Simulation summary

At the r2SCAN+rVV10 level, LiMgAlF6 (space group P321) shows a conventional cell volume of 264.3 Å³ and a number of formula units Z of 3.
According to PBE+D3(BJ), calcite-type CdCO₃ has a conventional cell volume (hexagonal axes) of 353.1 Å³ and a number of formula units Z of 6.
According to PBE+D3(BJ), InP (space group P4/nmm) has a conventional cell volume of 85.31 Å³ and a number of formula units Z of 2.
According to r²SCAN, PtIn₇GeO₈ (space group F4̄3m, No. 216) has a conventional cell volume of 1066 Å³ and a number of formula units Z of 4.
At the PBE level, CoAl (space group Pmmn, No. 59) shows a conventional cell volume of 48.88 Å³ and a number of atoms in the cell of 4.
According to r²SCAN, K₆Au₄BrCl (space group I4/mmm, No. 139) has a conventional cell volume of 719.8 Å³ and a number of formula units Z of 2.
At the r²SCAN level, NbCo₅ (space group Cmmm, No. 65) shows a conventional cell volume (12 atoms) of 140.3 Å³.
At the PET-OMAD-S+D3(BJ) (machine-learned potential) level, AuCuSc₂Te₄ (space group I4̄2m, No. 121) shows a conventional cell volume of 474.9 Å³, a number of atoms in the cell of 16 and a volume per atom of 29.68 Å³.
At the r²SCAN level, BaCaF₄ (space group I4₁/amd, No. 141) shows a conventional cell volume of 395.5 Å³ and a number of atoms in the cell of 24.
According to GFN1-xTB (tight binding), In3Ga4P7 (space group R3m) has a conventional cell volume (hexagonal axes, Z = 3) of 1000 Å³.
According to r²SCAN, Ho₂Ta₃Ge₄ (space group P2₁/c, No. 14) has a conventional cell volume of 331.2 Å³ and a number of atoms in the cell of 18.
At the r2SCAN+rVV10 level, Tl2CeSmS4 (space group P2/m) shows a conventional cell volume of 219.8 Å³ and a number of atoms in the cell of 8.
At the r²SCAN level, ScHfSn (space group P4/nmm) shows a conventional cell volume (Z = 2) of 140.0 Å³ and a volume per atom of 23.33 Å³.
At the HSE06 level, NiSi (space group Pmmn, No. 59) shows a conventional cell volume of 45.22 Å³ and a number of formula units Z of 2.
At the rVV10 level, SnS₂ (space group R3̄m, No. 166) shows a conventional cell volume (hexagonal axes) of 637.7 Å³, a number of atoms in the cell of 27 and a volume per atom of 23.62 Å³.
According to r²SCAN, Ca₂HfPt₇As₃ (space group I4̄m2, No. 119) has a conventional cell volume of 479.2 Å³, a number of formula units Z of 2 and a volume per atom of 18.43 Å³.
According to PET-OMat-S (machine-learned potential), Ca₄ZnCdAs₄ (space group Cm, No. 8) has a conventional cell volume of 502.9 Å³ and a number of atoms in the cell of 20.
At the PBEsol level, In₃P₂As (space group P3m1, No. 156) shows a conventional cell volume (Z = 1) of 157.9 Å³.
At the rSCAN level, KCdI2Br (space group P4/mmm) shows a conventional cell volume (5 atoms) of 194.5 Å³ and a volume per atom of 38.90 Å³.
According to LDA, ScTiVIr₂ (space group I4̄m2, No. 119) has a conventional cell volume of 170.5 Å³ and a number of atoms in the cell of 10.
At the SOGGA11 level, MnFe₃In₄ (space group P4/mmm, No. 123) shows a conventional cell volume of 143.4 Å³ and a number of atoms in the cell of 8.
According to PET-MAD-S 1.6 (machine-learned potential), K2WAgF6 (space group Fm-3m) has a conventional cell volume of 688.6 Å³, a number of atoms in the cell of 40 and a volume per atom of 17.21 Å³.
According to r²SCAN, CsIO₄ (space group I4₁/amd, No. 141) has a conventional cell volume (24 atoms) of 530.4 Å³.
At the optPBE-vdW level, Ni₅SnSb (space group P4/mmm, No. 123) shows a conventional cell volume of 101.9 Å³ and a number of formula units Z of 1.
At the LDA level, MgZn₃Ag₂F₁₀ (space group Cm, No. 8) shows a conventional cell volume of 389.8 Å³, a number of formula units Z of 2 and a volume per atom of 12.18 Å³.
At the r²SCAN level, Cu₅AlO₄ (space group P1̄, No. 2) shows a conventional cell volume of 419.2 Å³ and a number of atoms in the cell of 40.
According to r²SCAN, PbGe2STe2 (space group Cm) has a conventional cell volume (Z = 2) of 336.4 Å³ and a volume per atom of 28.03 Å³.
According to revPBE+D3(BJ), Al₂PBi (space group R3̄m, No. 166) has a conventional cell volume (hexagonal axes, 12 atoms) of 235.8 Å³.
According to r2SCAN+rVV10, KSnF₃ (space group R3c, No. 161) has a conventional cell volume (hexagonal axes, 30 atoms) of 563.4 Å³.
At the PBEsol level, As₂Sb₂Se₃Te₃ (space group C2/m, No. 12) shows a conventional cell volume of 552.0 Å³, a number of atoms in the cell of 20 and a volume per atom of 27.60 Å³.
At the r²SCAN level, SrSc₂Zr₂Sb₂S (space group I4/mmm, No. 139) shows a conventional cell volume of 386.2 Å³ and a number of atoms in the cell of 16.
At the PBE+U level, Ba2Mn2CoF10 (space group C2/m) shows a conventional cell volume (Z = 4) of 892.8 Å³.